BaTe2 [Pnma] / r2SCAN+rVV10 / elastic modulus c44: 22.5 GPa / elastic modulus c55: 19.6 GPa / elastic modulus c66: 37.1 GPa
HgCd2Se2S [Cmc21] / r2SCAN+rVV10 / elastic modulus c11: 75.3 GPa / elastic modulus c12: 48.9 GPa / elastic modulus c13: 42.7 GPa / elastic modulus c22: 74.4 GPa / elastic modulus c23: 43.1 GPa / elastic modulus c33: 87.0 GPa